Computed values

With LDA, we obtain for Cs$_4$HF$_2$Br (#47) a cell volume (8 atoms) of 241.8 Å³.